Formula; Space group; Functional; Unit cell volume [Å³]; Number of formula units Z
SbSeS; Cm, No. 8; rVV10; 639.5; 8